Simulation summary

SiO2 in C2 (-0.8% isotropic strain within the (010) plane) was studied in Tersoff (force field), where its minimum optical phonon frequency ω_min at the Γ point (imaginary modes negative) equals 52.33 cm-1.